First-principles data

| formula | theory | remark | result | experiment |
|---|---|---|---|---|
| Imma SiB3(110) on P42/mmc PtS(110) | r2SCAN+rVV10 with HSE06 band edges | - | valence band discontinuity ΔE_v (positive if higher in SiB3) -0.02 eV; conduction band discontinuity ΔE_c (positive if higher in SiB3) 0.60 eV | - |
| AlInAs2 (112) (P-4m2) [zincblende (110)]/Y3Al5O12 (110) (Ia-3d) junction | r2SCAN+rVV10 with HSE06 band edges | - | valence band discontinuity ΔE_v (positive if higher in AlInAs2) 3.41 eV; conduction band discontinuity ΔE_c (positive if higher in AlInAs2) -1.44 eV | - |
| CdS (110) (F-43m)/ZnTe (110) (F-43m) junction | HSE06 hybrid DFT | - | valence band discontinuity ΔE_v (positive if higher in CdS) -1.34 eV | - |
| ZnTe (110) (F-43m)/GaSb (110) (F-43m) junction | r2SCAN+rVV10 with dielectric-dependent hybrid r2SCAN band edges | - | valence band discontinuity ΔE_v (positive if higher in ZnTe) -0.88 eV | the interface of GaSb with ZnTe: valence band offset 0.34 eV (in size, crystalline ZnTe on GaSb(110), photoemission) |
| Ba2HfS4 (110) (I4/mmm)/CuInS2 (101) (I-42d) junction | r2SCAN+rVV10 with HSE06 band edges | - | valence band discontinuity ΔE_v (positive if higher in Ba2HfS4) -0.790 eV; conduction band discontinuity ΔE_c (positive if higher in Ba2HfS4) -0.356 eV | - |
| HgCdTe2 (100) (P-4m2) [zincblende (110)]/Mg2Sn (110) (Fm-3m) junction | r2SCAN+rVV10 with HSE06 band edges | - | valence band discontinuity ΔE_v (positive if higher in HgCdTe2) -1.05 eV; conduction band discontinuity ΔE_c (positive if higher in HgCdTe2) -0.655 eV | - |
| Ta2O5 (100) (C2/c)/MoS2 (0001) (P6_3/mmc) junction | r2SCAN+rVV10 with HSE06 band edges | - | valence band discontinuity ΔE_v (positive if higher in Ta2O5) -3.02 eV; conduction band discontinuity ΔE_c (positive if higher in Ta2O5) 0.223 eV | - |
| I-42d CuInSe2(110) on R-3m NaTmS2(10-14) | r2SCAN+rVV10 with HSE06 band edges | 4f levels left out | valence band discontinuity ΔE_v (positive if higher in CuInSe2) 1.39 eV; conduction band discontinuity ΔE_c (positive if higher in CuInSe2) -1.03 eV | - |
| InP (110) (F-43m)/CuGaS2 (110) (I-42d) junction | r2SCAN+rVV10 with HSE06 band edges | - | valence band discontinuity ΔE_v (positive if higher in InP) 0.14 eV; conduction band discontinuity ΔE_c (positive if higher in InP) -0.66 eV | - |
| BiO2 (100) (C2/c)/CuBSe2 (101) (I-42d) junction | r2SCAN+rVV10 with HSE06 band edges | - | valence band discontinuity ΔE_v (positive if higher in BiO2) -1.01 eV; conduction band discontinuity ΔE_c (positive if higher in BiO2) -1.04 eV | - |
| GaSb (110) (F-43m)/InGaAs2 (100) (P-4m2) [zincblende (110)] junction, lattice match 3 | r2SCAN+rVV10 | this method missed its lab check | valence band discontinuity ΔE_v (positive if higher in GaSb) 0.56 eV; conduction band discontinuity ΔE_c (positive if higher in GaSb) 0.62 eV | - |
| F-43m GaSb(110) on Pbcn CaB2O4(001) | r2SCAN+rVV10 with HSE06 band edges | - | valence band discontinuity ΔE_v (positive if higher in GaSb) 4.17 eV; conduction band discontinuity ΔE_c (positive if higher in GaSb) -2.44 eV | - |